Calculated properties

compound & symmetry & case & theory & result \\
\hline
Ti2NiPd & P4mm & - & LDA & computed band gap 0.00 eV \\
Au2LaSrP2 & P-3m1 & -1.2% uniaxial strain along [11-20] & HSE06 & computed band gap 0.00 eV \\
Al5P2AsBi2 & C2 & - & PBEsol & softest optical mode frequency at q = 0 (negative if unstable) 66.04 cm-1 \\
AgScTe2 & P-42_1m & - & PBEsol & shear modulus (VRH average) 25.50 GPa; VRH Young's modulus 66.03 GPa; c11 76.58 GPa; c12 36.52 GPa; c13 46.32 GPa \\
MnSrGe2 & P2_1/m & - & r2SCAN & bulk resistivity times mean free path along the axis where the product is largest 71.3 ×10⁻¹⁶ Ω m² \\
RhPtIn & P63/mmc & - & r2SCAN & electronic density of states N(EF) with SO coupling 0.70 per eV per atom \\
C5H9N9O2S & P-1 & - & r²SCAN+rVV10 & C45 -4.9 GPa; C46 -2.2 GPa; C56 -1.2 GPa \\
CaFe2O4-type strontium scandate & - & N_O, site 4c at 0.29 0.25 0.84 & r²SCAN with HSE06 band edges & zero-phonon line (ZPL) for electron capture at q = 0 3.25 eV \\
ScNi3Al9 & R32 & - & r2SCAN & ε′(633 nm) 11; imaginary part of the dielectric function at 633 nm 23 \\
Fe4MoHf & F-43m & - & r2SCAN & imaginary part of the interband dielectric function at 3 eV 18; imaginary part of the interband dielectric function at 5 eV 9.1 \\
TaW & Fd-3m & - & r2SCAN & mean Bader charge on tantalum atoms 0.49 e; mean Bader charge on tungsten atoms -0.49 e \\
GaZnPd2Mg & P2_1/m & - & r2SCAN & intraband plasma frequency 5.90 eV; rms band velocity at the Fermi level 8.92 ×10⁵ m/s; electrical resistivity times electron MFP 13.2 ×10⁻¹⁶ Ω m²; lowest plasma frequency ωp 4.98 eV; maximum plasma frequency 6.46 eV; figure of merit ρλ along the optimal transport axis 11.2 ×10⁻¹⁶ Ω m² \\